First-principles data

* TaReB (space group Ima2): r2SCAN meta-GGA frequency of the lowest Γ-point optical mode -135 cm-1, maximum phonon frequency ω_max at the Gamma point (no NAC) 588 cm-1
* hexagonal GaTe: r2SCAN+D4 frequency of the lowest Γ-point optical mode 16 cm-1, highest Γ-point phonon frequency including LO–TO splitting 288 cm-1, max. principal static dielectric constant ε_s 11.46